Computed values

DFT-PBEsol predicts that Ti2VFe3 [P63/mmc] has a conventional cell volume (12 atoms) of 149.6 Å³.

SevenNet-l3i5 (machine-learned potential) predicts that Mn2CoFe [P4/mmm] (remark: doubtful: it relaxed to a cell whose proportions differ from the given one's by over 8%) has a volume of the unit cell of 42.03 Å³, a number of atoms in the cell of 4 and a volume per atom of 10.51 Å³.

DFT (r2SCAN) gives LaZr2CN2 [P-3m1] a conventional cell volume (Z = 1) of 84.72 Å³.

DFT (r2SCAN) gives LaIrPt [P-6m2] a cell volume V of 67.65 Å³ and a number of formula units Z of 1.

DFT (r2SCAN) predicts that Ti2PtAl [P4/mmm] has a unit cell volume of 63.34 Å³ and a number of formula units Z of 1.

PET-OMat-S (machine-learned potential) gives TaMnFeSn [F-43m] a unit cell volume of 231.0 Å³, a number of atoms in the cell of 16 and a volume per atom of 14.44 Å³.

DFT-PBEsol predicts that NaH3Se2O6 [P21/c] has a unit cell volume of 281.8 Å³ and a number of formula units Z of 2.

DFT-PBEsol gives EuMgAl3 [I-4m2] a unit cell volume (10 atoms) of 217.5 Å³.

PET-MAD-S 1.6 (machine-learned potential) gives TaTeS3 [Ama2] a volume of the conventional unit cell of 553.4 Å³, a number of atoms in the cell of 20 and a volume per atom of 27.67 Å³.

r2SCAN+D3(BJ) predicts that iodine(V) fluoride [Cmc2_1] has a cell volume V of 387.1 Å³ and a number of formula units Z of 4.

DFT (r2SCAN) predicts that CuNbCl6 [R3] has a cell volume (hexagonal axes) of 598.8 Å³ and a number of atoms in the cell of 24.

hybrid DFT (HSE06) gives Ti3SnO8 [Immm] a unit cell volume of 257.8 Å³ and a number of atoms in the cell of 24.

DFT (r2SCAN) predicts that ordered YAs0.25Sb0.75 [Cmmm] has a unit cell volume of 457.5 Å³ and a number of atoms in the cell of 16.

HSE06+D3(BJ) predicts that As2Te5 [C2/m] has a conventional cell volume of 399.1 Å³ and a number of formula units Z of 2.

DFT-PBEsol predicts that DyGG [Ia-3d] has a unit cell volume (Z = 8) of 1840 Å³.

DFT (r2SCAN) predicts that HgHF3 [P2_1/c] has a volume of the unit cell (Z = 4) of 247.4 Å³.